| Crystal | Symmetry | Functional | ħω_p [eV] | vF,rms [×10⁵ m/s] | Product of electrical resistivity ρ and carrier mean free path λ [×10⁻¹⁶ Ω m²] | Smallest intraband plasma frequency [eV] | Maximum Drude plasma frequency [eV] | ρλ along the most favorable axis [×10⁻¹⁶ Ω m²] |
|---|---|---|---|---|---|---|---|---|
| MnRh4Ga3 | R-3m | r2SCAN meta-GGA | 4.21 | 7.44 | 21.8 | 3.85 | 4.38 | 20.5 |